{"formula": "monoclinic LiPbVO₅", "sg": "C2/c", "xc": "r2SCAN", "electron mass (at 6° from c) [m_e]": 0.77, "electron mass (at 6° from the normal to the bc plane) [m_e]": 1.3, "electron mass (along b) [m_e]": 1.7}
{"formula": "trigonal BiSbTeO₆", "sg": "P-31c", "xc": "r2SCAN", "electron mass (in the ab plane) [m_e]": 0.42, "electron mass (along c) [m_e]": 0.88}